DFT results

When Ga2Se5 [I4/m] (at 600 K) is calculated with r2SCAN+rVV10, the phonon frequency below which 50% of the heat is carried for a grain size of 100 nm is 49 cm^-1 and the phonon frequency below which 90% of the heat is carried for a grain size of 100 nm is 130 cm^-1.
When a (023)-oriented surface of holmium aluminum selenide Ho<sub>4</sub>AlSe<sub>2</sub> [Cmcm] is calculated with r2SCAN+rVV10, the E<sub>surf</sub> is 1.1 J/m2.
We ran r2SCAN meta-GGA on the molybdenum gallium silicide Mo<sub>6</sub>GaSi<sub>11</sub> [P2<sub>1</sub>/m] and found that its magnetic moment is 0.0 μ_B/atom.
We ran r2SCAN meta-GGA on Hf<sub>2</sub>Zr<sub>7</sub>Rh<sub>2</sub> intermetallic [C2/m] and found that its ħω_p is 2.43 eV, its v<sub>F</sub>,rms is 2.00 ×10⁵ m/s, its ρ·λ is 18.6 ×10⁻¹⁶ Ω m², its ħω_p,min is 2.18 eV, its maximum plasma frequency is 2.60 eV and its ρλ product along the best axis is 17.2 ×10⁻¹⁶ Ω m².